Ba2Rh3AgBi4 (#115)
functional: r2SCAN+rVV10
Re(ε) at 633 nm: -3.1
imaginary dielectric function ε2(633 nm): 9.0

BaTaS3 (P63/mmc)
functional: r²SCAN
Re(ε) at 633 nm: 8.2
imaginary dielectric function ε2(633 nm): 1.1

ScNi2RuC (#123)
functional: r²SCAN
Re(ε) at 633 nm: 7.5
imaginary dielectric function ε2(633 nm): 23

NbRh2Pd2 (#63)
functional: r²SCAN
Re(ε) at 633 nm: 3.1
imaginary dielectric function ε2(633 nm): 37

SrCa (#123)
functional: r²SCAN
Re(ε) at 633 nm: -8.9
imaginary dielectric function ε2(633 nm): 4.2

LaBiSb2 (#123)
functional: r2SCAN+rVV10
Re(ε) at 633 nm: -10
imaginary dielectric function ε2(633 nm): 23

Co4Au2Si7 (#12)
functional: r²SCAN
Re(ε) at 633 nm: 4.8
imaginary dielectric function ε2(633 nm): 18

Ca2AgSi2 (#12)
functional: r²SCAN
Re(ε) at 633 nm: 7.2
imaginary dielectric function ε2(633 nm): 12

Ca2Mg3Ga4 (Cmce)
functional: r²SCAN
Re(ε) at 633 nm: -13
imaginary dielectric function ε2(633 nm): 23

ThPtAs (P3m1)
functional: r²SCAN
Re(ε) at 633 nm: 8.1
imaginary dielectric function ε2(633 nm): 20

NbV4W (#216)
functional: r²SCAN
Re(ε) at 633 nm: 8.3
imaginary dielectric function ε2(633 nm): 44

ScHfRhCu (#216)
functional: r²SCAN
Re(ε) at 633 nm: -1.0
imaginary dielectric function ε2(633 nm): 8.6

Hf2PdAl8 (#123)
functional: r²SCAN
Re(ε) at 633 nm: -0.56
imaginary dielectric function ε2(633 nm): 18

BaSrZnAl (#160)
functional: r2SCAN+rVV10
Re(ε) at 633 nm: -7.4
imaginary dielectric function ε2(633 nm): 8.9

In7Ga2 (#162)
functional: r²SCAN
Re(ε) at 633 nm: -26
imaginary dielectric function ε2(633 nm): 35

SrAl2Sn2 (#164)
functional: r²SCAN
Re(ε) at 633 nm: 20
imaginary dielectric function ε2(633 nm): 16